## Zr₂RuPtSb₂ in I-42d
DFT (r2SCAN) results
remark: signs depend on the cell's orientation
piezoelectric stress coefficient (e14): 0.32 C/m²
piezoelectric stress coefficient (e36): 0.46 C/m²

## Zn₂TeSe in P3m1
r2SCAN+rVV10 and r2SCAN results
remark: signs depend on the cell's orientation
piezoelectric stress coefficient (e15): 0.02 C/m²
piezoelectric stress coefficient (e22): -0.13 C/m²
piezoelectric stress coefficient (e31): 0.00 C/m²
piezoelectric stress coefficient (e33): -0.01 C/m²

## YScSi₂O₇ in C2
DFT (r2SCAN) results
remark: signs depend on the cell's orientation
piezoelectric stress coefficient (e34): 0.64 C/m²
piezoelectric stress coefficient (e36): -0.23 C/m²

## Ca₃ZnO₄ in Pmn2₁
DFT (r2SCAN) results
remark: signs depend on the cell's orientation
piezoelectric stress coefficient (e15): 0.07 C/m²
piezoelectric stress coefficient (e24): 0.06 C/m²
piezoelectric stress coefficient (e31): 0.13 C/m²
piezoelectric stress coefficient (e32): 0.10 C/m²
piezoelectric stress coefficient (e33): -1.72 C/m²